First-principles data

Hg2Rb3Cl7 (space group I4/mmm, No. 139) | r2SCAN+rVV10 | net spin moment 0.0 μ_B/atom
hcp Y (space group P63/mmc, No. 194), +1.5% biaxial strain in the (11-20) plane | DFT (PBE) | electronic density of states near the Fermi level (within about 0.2 eV) 2.035 states/eV per atom | average vF 2.516 10⁵ m/s | E(ε) − E(0) 4.474 meV per atom | half-trace of the in-plane stress tensor (compression negative) 1.236 GPa
w-BN, at 2.5 GPa | DFT (PBEsol) | relative volume change -0.650 %
HfNi2Si2 (space group I4/mmm) | DFT (PBEsol) | cell parameter a 3.711 angstrom | lattice parameter c 9.604 angstrom | density 8.840 g/cm³ | average nearest-neighbour interatomic distance 2.365 angstrom